{"compound": "orthorhombic Li3La3Si4", "space_group": "Amm2", "method": "MACE-MPA-0 (machine-learned potential)", "volume of the conventional unit cell [Å³]": 476.2, "number of atoms in the cell": 20}
{"compound": "monoclinic Ba3IrO6", "space_group": "C2/m", "method": "MACE-MPA-0 (machine-learned potential)", "remark": "not the ground state", "volume of the conventional unit cell (Z = 2) [Å³]": 350.6}
{"compound": "trigonal Sn2SiS2Se4", "space_group": "P3m1", "method": "optB88-vdW", "volume of the conventional unit cell [Å³]": 216.5, "number of atoms in the cell": 9, "volume per atom [Å³]": 24.06}
{"compound": "anti-ReO3-type sodium nitride", "method": "r2SCAN", "volume of the conventional unit cell (4 atoms) [Å³]": 104.4}
{"compound": "Zr2TaS6", "space_group": "C2/m", "method": "r2SCAN+D3(BJ)", "volume of the conventional unit cell (18 atoms) [Å³]": 386.2}
{"compound": "hexagonal CoMg7Zn", "space_group": "P-6", "method": "PBEsol", "volume of the conventional unit cell (Z = 1) [Å³]": 172.7}
{"compound": "monoclinic Bi2IrSe5", "space_group": "C2/m", "method": "r2SCAN+rVV10", "volume of the conventional unit cell [Å³]": 817.9, "number of formula units Z": 4, "volume per atom [Å³]": 25.56}
{"compound": "tetragonal zinc aluminum selenide (ZnAl2Se4)", "space_group": "P-42m", "method": "PBEsol", "volume of the conventional unit cell [Å³]": 163.4, "number of formula units Z": 1, "volume per atom [Å³]": 23.34}
{"compound": "monoclinic AgHgInI6", "space_group": "C2", "method": "PBE", "volume of the conventional unit cell [Å³]": 3125, "number of formula units Z": 4, "volume per atom [Å³]": 86.80}
{"compound": "rhombohedral PbSiSe3", "space_group": "R3m", "method": "rev-vdW-DF2", "volume of the conventional unit cell (hexagonal axes, Z = 3) [Å³]": 379.1}
{"compound": "orthorhombic Cs2SnSe3", "space_group": "Cmcm", "method": "r2SCAN+rVV10", "volume of the conventional unit cell [Å³]": 895.2, "number of formula units Z": 4}
{"compound": "trigonal Cs2BaTiS4", "space_group": "P-3m1", "method": "RPBE", "volume of the conventional unit cell (8 atoms) [Å³]": 253.0, "volume per atom [Å³]": 31.63}
{"compound": "tetragonal BaBi2Pb", "space_group": "P4/mmm", "method": "BLYP", "volume of the conventional unit cell [Å³]": 153.6, "number of formula units Z": 1, "volume per atom [Å³]": 38.40}
{"compound": "rhombohedral PdAu3Be3", "space_group": "R3c", "method": "PBEsol", "volume of the conventional unit cell (hexagonal axes) [Å³]": 554.8, "number of atoms in the cell": 42}
{"compound": "monoclinic TiTa5C6", "space_group": "C2/m", "method": "r2SCAN", "volume of the conventional unit cell (Z = 2) [Å³]": 262.8, "volume per atom [Å³]": 10.95}
{"compound": "YSc2MgCu4", "space_group": "R-3m", "method": "r2SCAN", "volume of the conventional unit cell (hexagonal axes) [Å³]": 423.1, "number of formula units Z": 3}
{"compound": "cubic Li2MgBi", "space_group": "Fm-3m", "method": "r2SCAN+rVV10", "volume of the conventional unit cell [Å³]": 329.4, "number of atoms in the cell": 16}
{"compound": "tetragonal FeCo2AlC", "space_group": "P4/mmm", "method": "r2SCAN", "volume of the conventional unit cell [Å³]": 52.64, "number of atoms in the cell": 5, "volume per atom [Å³]": 10.53}
{"compound": "EuIrP", "space_group": "P213", "method": "r2SCAN", "volume of the conventional unit cell [Å³]": 244.3, "number of atoms in the cell": 12}
{"compound": "orthorhombic W2MoReC4", "space_group": "Amm2", "method": "PBEsol", "volume of the conventional unit cell [Å³]": 162.1, "number of formula units Z": 2}
{"compound": "InZrCu4", "space_group": "F-43m", "method": "PET-OMAD-S (machine-learned potential)", "volume of the conventional unit cell (24 atoms) [Å³]": 343.1}
{"compound": "pseudobrookite Ga2TiO5", "method": "HSE06", "volume of the conventional unit cell (Z = 4) [Å³]": 353.9}
{"compound": "TaN", "space_group": "Cmcm", "method": "rev-vdW-DF2", "volume of the conventional unit cell (Z = 4) [Å³]": 86.37}
{"compound": "wurtzite aluminum arsenide", "method": "SG4", "volume of the conventional unit cell [Å³]": 90.96, "number of atoms in the cell": 4, "volume per atom [Å³]": 22.74}